DFT results

Ag8 Cu2 In1 (C2/m, No. 12) was studied in DFT-r2SCAN, where its L* (CIELAB colour) equals 93, its a* coordinate in CIELAB color space equals 0.00, its CIE b* equals 20 and its C* equals 20.
Within DFT-r2SCAN, Sr2Ga5Al3 (P-4m2) is found to have a L* (CIELAB colour) of 82, an a* coordinate in CIELAB color space of 0.00, a CIE b* of -3 and a C* of 3.
Au9 Pd1 Pt2 (P4/mmm, No. 123) was studied in DFT-r2SCAN, where its L* (CIELAB colour) equals 78, its a* coordinate in CIELAB color space equals 6, its CIE b* equals 0.00 and its C* equals 6.
Within DFT-r2SCAN, Ag1 Au1 La1 Sn1 (F-43m, No. 216) is found to have a L* (CIELAB colour) of 79, an a* coordinate in CIELAB color space of 5, a CIE b* of 10 and a C* of 11.
Within DFT-r2SCAN, LaNiAsN (P4/nmm) is found to have a L* (CIELAB colour) of 62, an a* coordinate in CIELAB color space of 2, a CIE b* of -6 and a C* of 6.
Within DFT-r2SCAN, As3 Au1 Ca2 Zn2 (P63/mmc, No. 194) is found to have a L* (CIELAB colour) of 71, an a* coordinate in CIELAB color space of -4, a CIE b* of -4 and a C* of 6.
Pt5 Sb1 Zr1 (P4/mmm, No. 123) was studied in DFT-r2SCAN, where its L* (CIELAB colour) equals 83, its a* coordinate in CIELAB color space equals -4, its CIE b* equals -4 and its C* equals 5.
LuNi2B2C (I4/mmm) was studied in DFT-r2SCAN, where its L* (CIELAB colour) equals 76, its a* coordinate in CIELAB color space equals 4, its CIE b* equals 2 and its C* equals 5.